Simulation summary

orthorhombic bismuth metasilicate (Cmc2₁), Hᵢ by HSE -> transition level above valence band (+1/-1) 3.44 eV, transition level below conduction band (+1/-1) 0.58 eV
indium gallium aluminum antimonide In₃Ga₂AlSb₆ (P3m1) by r²SCAN (remark: without LO-TO splitting) -> highest zone-center phonon 313 cm-1
GaAl₂ intermetallic (Pnma) by r²SCAN -> states at the Fermi level 0.40 per eV per atom
Ca4PdGe (C2/c) by r²SCAN -> interband ε2 (0.5 eV) 42, interband ε2 (0.75 eV) 29, interband ε2 (1 eV) 21, interband ε2 (1.25 eV) 15, interband ε2 (1.5 eV) 15, interband ε2 (2 eV) 13
Ba₂NaIn intermetallic (Immm) by HISS -> computed band gap 0.00 eV
copper manganese sulfide Cu₃Mn₄S₈ (Cm) by r²SCAN -> log moment slope with log volume 0.50, hydrostatic bulk modulus 65.9 GPa
Ba₂Au₃Zn intermetallic (Fmmm) by r²SCAN -> magnetic moment 0.00 μB/atom
inverse spinel magnesium ferrite (001) (Imma), terminated by half a layer of Fe₂O₄, with Fe beneath, from the bulk band edges by r2SCAN+U -> surface ionization energy 7.80 eV
magnesium indium selenide (R3̄m), holes by r2SCAN + spin-orbit coupling (remark: The undoped crystal's own electrons and holes change the coefficient by 10 μV/K or more up to 10¹⁹ per cm³ at 900 K, and the second set's often at heavier doping and lower temperature too. Those values, of which some even have their sign reversed, hang on the gap, and on giving electrons and holes the same relaxation time. r2SCAN usually makes a gap too narrow. HSE06 gives these bands a gap of 1.17 eV) -> Seebeck coefficient at 600 K (doping 1e+18 per cm³) 661 μV/K, Seebeck coefficient at 600 K (doping 1e+19 per cm³) 472 μV/K, Seebeck coefficient at 600 K (doping 1e+20 per cm³) 285 μV/K, Seebeck coefficient at 600 K (doping 1e+21 per cm³) 142 μV/K
In₀.₆₈₇₅Al₀.₃₁₂₅As₀.₄₃₇₅P₀.₅₆₂₅/In₀.₅Al₀.₄₃₇₅Ga₀.₀₆₂₅As, pseudomorphic on In₀.₈₇₅Al₀.₁₂₅P(110) by HSE06 + spin-orbit coupling -> electron barrier from the first layer into the second -0.0649 eV, hole barrier from the first layer into the second -0.175 eV, computed first layer's gap 1.59 eV, computed second layer's gap 1.35 eV
hafnium aluminum nitride Hf₃Al₃N (Fd3̄m) by r²SCAN -> field gradient Vzz (Hf) -22.2 ×10²¹ V/m², field gradient's asymmetry (Hf) 0.08, quadrupole coupling size (Hf) 1809 MHz, highest NQR line (Hf) 387 MHz, field gradient Vzz (N) -0.35 ×10²¹ V/m², field gradient's asymmetry (N) 0.00
K2SiO2(NH2)2 (P21/c), holes by HSE06 + spin-orbit coupling (remark: The holes are so heavy that they may hop rather than move in bands, which the calculation assumes) -> highest power factor over relaxation time (300 K) 6.5 ×10¹⁰ W/(m K² s), highest power factor over relaxation time (600 K) 6.9 ×10¹⁰ W/(m K² s), highest power factor over relaxation time (900 K) 6.4 ×10¹⁰ W/(m K² s)
EuPdTeO₆ (P312) by r²SCAN -> field gradient Vzz (Te) 3.59 ×10²¹ V/m², field gradient's asymmetry (Te) 0.31, field gradient Vzz (O) -12.2 ×10²¹ V/m², field gradient's asymmetry (O) 0.61, quadrupole coupling size (O) 7.52 MHz, highest NQR line (O) 2.12 MHz
Au₄Ga₃Sn intermetallic (Pmm2) by r²SCAN -> plasma frequency 6.53 eV, rms Fermi velocity 10.4 ×10⁵ m/s, resistivity times mean free path 12.5 ×10⁻¹⁶ Ω m², lowest plasma frequency 5.15 eV, highest plasma frequency 7.29 eV, resistivity times mean free path along best axis 10.4 ×10⁻¹⁶ Ω m²
CsH2AsO4 (Fdd2) by r²SCAN -> nearest neighbours (H–O) 1.03 Å, nearest neighbours (As–O) 1.66 Å, nearest neighbours (Cs–O) 3.07 Å
Sn6As5 (C2/m) by r2SCAN+rVV10 -> wavelength (dip in reflectance) 740 nm, reflectance (dip in reflectance) 68 %